Simulation summary

CaAgZn₁₁ in #12 | r2SCAN | imaginary part of the interband dielectric function at 0.5 eV 112 | imaginary part of the interband dielectric function at 0.75 eV 71 | imaginary part of the interband dielectric function at 1 eV 49 | imaginary part of the interband dielectric function at 1.25 eV 34 | imaginary part of the interband dielectric function at 1.5 eV 29 | imaginary part of the interband dielectric function at 2 eV 25
Ti₅Fe₆Al in #71 | r2SCAN | imaginary part of the interband dielectric function at 0.5 eV 18 | imaginary part of the interband dielectric function at 0.75 eV 11 | imaginary part of the interband dielectric function at 1 eV 6.5 | imaginary part of the interband dielectric function at 1.25 eV 18 | imaginary part of the interband dielectric function at 1.5 eV 27 | imaginary part of the interband dielectric function at 2 eV 33
MgNi₂Ge₂ in #139 | r2SCAN | imaginary part of the interband dielectric function at 3 eV 12 | imaginary part of the interband dielectric function at 5 eV 6.9
La₂Ni₃PtAs₄ in #115 | r2SCAN | imaginary part of the interband dielectric function at 0.5 eV 50 | imaginary part of the interband dielectric function at 0.75 eV 51 | imaginary part of the interband dielectric function at 1 eV 28 | imaginary part of the interband dielectric function at 1.25 eV 18 | imaginary part of the interband dielectric function at 1.5 eV 19 | imaginary part of the interband dielectric function at 2 eV 15